Calculations on InCoHf₃ [No. 11] with r²SCAN yield a calculated electronic band gap E_g with SOC included of 0.00 eV.
Calculations on PtLa₆Se₃S₂ [No. 12] with r2SCAN+rVV10 yield a calculated electronic band gap E_g with SOC included of 0.00 eV.
With r²SCAN, we obtain for Au8Ge2Bi [C2/m] a calculated electronic band gap E_g with SOC included of 0.00 eV.
Calculations on SnAg₃Ba₂ [No. 69] with r²SCAN yield a calculated electronic band gap E_g with SOC included of 0.00 eV.
With r²SCAN, we obtain for HfMoB2 [Amm2] a calculated electronic band gap E_g with SOC included of 0.00 eV.
Calculations on Co₃Hf₂Si [No. 194] with r²SCAN yield a calculated electronic band gap E_g with SOC included of 0.00 eV.
With r2SCAN+rVV10, we obtain for MnFrTe₂ [No. 15] a calculated electronic band gap E_g with SOC included of 0.00 eV.
Calculations on a disordered solid solution of AgAlS₁.₅Se₀.₅ [No. 122] with HSE yield a calculated electronic band gap E_g with SOC included of 2.83 eV and a calculated bowing parameter b of the energy gap of 0.52 eV.
With HSE, we obtain for a disordered solid solution of Ba₀.₂₄₆Sr₀.₇₅₄O [No. 225] a calculated electronic band gap E_g with SOC included of 4.15 eV.
With r²SCAN, we obtain for Zn₃Au₄Ag [No. 139] a calculated electronic band gap E_g with SOC included of 0.00 eV.
Calculations on IrLa₅Se₄ [No. 139] with r2SCAN+rVV10 yield a calculated electronic band gap E_g with SOC included of 0.00 eV.
Calculations on Pb₂InAuCa₄ [No. 166] with r²SCAN yield a calculated electronic band gap E_g with SOC included of 0.00 eV.
With HSE, we obtain for gallium bismuthide [No. 12] a calculated electronic band gap E_g with SOC included of 0.00 eV.
With r²SCAN, we obtain for Pt2PdGa [Fmmm] a calculated electronic band gap E_g with SOC included of 0.00 eV.
Calculations on IrInSc₂O₈ [No. 65] with r²SCAN yield a calculated electronic band gap E_g with SOC included of 0.00 eV.
Calculations on Sn₂Mg₂Sr [No. 139] with r²SCAN yield a calculated electronic band gap E_g with SOC included of 0.00 eV.
With r²SCAN, we obtain for Hf₃C₂N [No. 71] a calculated electronic band gap E_g with SOC included of 0.00 eV.
Calculations on ScBiSbO₆ [No. 163] with HSE yield a calculated electronic band gap E_g with SOC included of 0.00 eV.
Calculations on AgGe₃Te₄ [No. 6] with r2SCAN+rVV10 yield a calculated electronic band gap E_g with SOC included of 0.00 eV.
Calculations on AuCuRh₂Mg₄ [No. 166] with r²SCAN yield a calculated electronic band gap E_g with SOC included of 0.00 eV.
Calculations on a disordered solid solution of Cu₂ZnSn₀.₆₂₅Ge₀.₃₇₅S₄ [No. 31] with HSE yield a calculated electronic band gap E_g with SOC included of 1.41 eV and a calculated bowing parameter b of the energy gap of 0.11 eV.
Calculations on Au₅AgBa₈ [No. 82] with r²SCAN yield a calculated electronic band gap E_g with SOC included of 0.00 eV.
With r²SCAN, we obtain for Pt₆RhRu₂ [No. 12] a calculated electronic band gap E_g with SOC included of 0.00 eV.
With r²SCAN, we obtain for YPtZn11 [C2/m] a calculated electronic band gap E_g with SOC included of 0.00 eV.
With r²SCAN, we obtain for VMnIrAl [F-43m] a calculated electronic band gap E_g with SOC included of 0.00 eV.
Calculations on Ti₂Y₂O₅Te₂ [No. 139] with HSE yield a calculated electronic band gap E_g with SOC included of 0.00 eV.
Calculations on PtNiY₂ [No. 38] with r²SCAN yield a calculated electronic band gap E_g with SOC included of 0.00 eV.